Computed values

Crystal, Symmetry, Functional, Lowest optical phonon at the zone centre (negative if imaginary) [cm⁻¹], Mean Grüneisen parameter at 300 K, Heat capacity at constant pressure at 300 K [J/(mol K)], Entropy at 298.15 K [J/(mol K)]
ordered Cd0.5Hg0.5Te, "I-42d, no. 122", DFT-r2SCAN, 21.68, 0.615, 49.06, 102.20